{"compound": "TaNb2Ru8Co", "space_group": "Cm", "method": "SCAN", "remark": "doubtful: it includes the strain energy of another functional's geometry", "ΔE_f [eV/atom]": -0.1}
{"compound": "RbAuPo", "space_group": "P6₃/mmc", "method": "r²SCANh", "ΔE_f [eV/atom]": -0.7}
{"compound": "SmRh3", "space_group": "P63/mmc", "method": "r²SCAN", "ΔE_f [eV/atom]": -0.6}
{"compound": "Ba3BiSb", "space_group": "P21/c", "method": "r²SCAN+rVV10", "ΔE_f [eV/atom]": -1.2}
{"compound": "Rh₆IrPd", "space_group": "P4/mmm", "method": "r²SCAN", "ΔE_f [eV/atom]": 0.0}
{"compound": "NaTl₂IrF₆", "space_group": "Fm3̄m", "method": "r²SCAN", "ΔE_f [eV/atom]": -2.1}
{"compound": "YAgP2S6", "space_group": "P-31c", "method": "r²SCAN+rVV10", "ΔE_f [eV/atom]": -0.8}
{"compound": "ZnSc₂Hf", "space_group": "P4/mmm", "method": "PET-MAD-S 1.6 (machine-learned potential)", "ΔE_f [eV/atom]": -0.2}
{"compound": "Y₃MgIn₂", "space_group": "Cmmm", "method": "r²SCAN+rVV10", "ΔE_f [eV/atom]": -0.5}
{"compound": "Ta₃SeI₇", "space_group": "P6₃mc", "method": "r²SCAN+rVV10", "ΔE_f [eV/atom]": -0.6}
{"compound": "LiAgH₂", "space_group": "Cmme", "system": "spin-paired calculation", "method": "r²SCAN", "ΔE_f [eV/atom]": -0.1}
{"compound": "YRh₃B₂", "space_group": "P6/mmm", "method": "SOGGA", "ΔE_f [eV/atom]": -0.8}